crystal; symmetry; case; method; remark; result
filled skutterudite GdFe₄P₁₂; -; -; r2SCAN meta-GGA; metallic, and in good metals electrons carry most of the heat; "K/G 1.25; compressional wave velocity 7.97 km s⁻¹; transverse wave speed c_T 4.96 km s⁻¹; average sound speed v_avg 5.47 km s⁻¹; Debye temperature T_D 679 K; κ_L,min 1.7 W m-1 K-1"
C₁₂H₁₄Cl₂I₄N₂Pb; P2₁/c; -; r2SCAN+rVV10; -; "stiffness coefficient c44 5.6 GPa; stiffness coefficient c55 8.0 GPa; stiffness coefficient c66 2.0 GPa; stiffness coefficient c15 3.6 GPa; stiffness coefficient c25 -1.5 GPa; stiffness coefficient c35 -2.1 GPa"
Ag1 Au1 F3; Pmmn; -; HSE06 hybrid DFT; -; calculated band gap E_g 1.91 eV
Al1 Cu1 Ta1; Imma; -; r2SCAN meta-GGA; -; cell volume per atom 14.3 Å3/atom
HfZr3; P63/mmc; -; r2SCAN meta-GGA; -; mean E_vac for a set of vacancies 2.20 eV
Y3ZrO; Pm-3m; -; r2SCAN meta-GGA; -; "maximum local moment m_max 1.22 μB; net magnetization 0.00 T; absolute value of the spin polarization at E_F 0.00 %; energy by which FM order is favored over the best competing order -121 meV per magnetic atom"
Ga4 V2 Zn1; I4/mmm; in the MgV₂Ga₄ lattice; r2SCAN meta-GGA; -; N(E) within ~0.2 eV of E_F 0.414 states/eV per atom
F1 Gd4 Na5 O16 Si4; I4̄; -; r2SCAN meta-GGA; -; "Néel temperature 0.67 K; molecular-field ordering temperature 2.5 K; Θ_CW -1.8 K; spin wave (SW) bandwidth W_SW 0.21 meV; speed of the fastest magnons 0.045 km s⁻¹; slowest spin-wave velocity v_sw 0.02 km s⁻¹"